Computed values

[DFT (r2SCAN)] Ce4O3N (Pm-3m): nearest neighbours (Ce–N) = 2.52 Å, nearest neighbours (Ce–O) = 2.52 Å
[r2SCAN+U] MoO6Sr2Yb (P21/c): nearest neighbours (Mo–O) = 1.93 Å, nearest neighbours (Yb–O) = 2.19 Å, nearest neighbours (Sr–O) = 2.51 Å
[r2SCAN+rVV10] C20H11Br2NO2 (P-1): nearest neighbours (C–H) = 1.08 Å, nearest neighbours (C–O) = 1.20 Å, nearest neighbours (C–N) = 1.34 Å, nearest neighbours (C–C) = 1.36 Å, nearest neighbours (C–Br) = 1.89 Å
[DFT (r2SCAN)] In2Pd3Ti2 (R-3m): nearest neighbours (Ti–Pd) = 2.60 Å, nearest neighbours (Pd–In) = 2.83 Å
[r2SCAN+U] Ba4NpO12Zr3 (Im-3m): nearest neighbours (Zr–O) = 2.06 Å, nearest neighbours (Np–O) = 2.20 Å, nearest neighbours (Ba–O) = 3.02 Å
[DFT (r2SCAN)] GdBiCu2O2Se2 (P4mm): nearest neighbours (Bi–O) = 2.30 Å, nearest neighbours (Gd–O) = 2.30 Å, nearest neighbours (Cu–Se) = 2.48 Å
[DFT (r2SCAN)] Cu2Ga2NiPdTi2 (P-4m2): nearest neighbours (Ti–Cu) = 2.55 Å, nearest neighbours (Ti–Ni) = 2.55 Å, nearest neighbours (Cu–Ga) = 2.56 Å, nearest neighbours (Ni–Ga) = 2.56 Å, nearest neighbours (Pd–Ga) = 2.64 Å
[DFT (r2SCAN)] EuO3Se (Pnma): nearest neighbours (Se–O) = 1.71 Å, nearest neighbours (Eu–O) = 2.62 Å
[DFT (r2SCAN)] Al2Au8Pd (C2/m): nearest neighbours (Au–Al) = 2.66 Å, nearest neighbours (Pd–Au) = 2.77 Å
[DFT (r2SCAN)] dolomite-type barium titanium borate: nearest neighbours (B–O) = 1.37 Å, nearest neighbours (Ti–O) = 1.95 Å, nearest neighbours (Ba–O) = 2.79 Å
[DFT (r2SCAN)] As2BaPt2 (P21/m): nearest neighbours (Pt–As) = 2.53 Å, nearest neighbours (Ba–Pt) = 3.23 Å
[DFT (r2SCAN)] BaCu2GaS4 (I-42m): nearest neighbours (Ga–S) = 2.28 Å, nearest neighbours (Cu–S) = 2.40 Å, nearest neighbours (Ba–S) = 3.07 Å